Task: estimate the r2SCAN+rVV10 result for Mg4 Pb1 Pd6 Sn1 (No. 12).
Answer: theoretical energy band gap 0.00 eV